DFT results

Within AFQMC on cohesion (with the RPA's size correction), BiScO4 (P2/c, #13) is found to have an atomisation energy per atom calculated with AFQMC of 5.036 eV per atom and a proportion of the cohesion energy arising from correlation effects of 48 %.
In the lab, AlP (F-43m) shows a cohesive energy of 193 kcal/mol. Within AFQMC on cohesion (with the RPA's size correction), zincblende aluminum phosphide is found to have an atomisation energy per atom calculated with AFQMC of 4.32 eV per atom and a proportion of the cohesion energy arising from correlation effects of 38 %.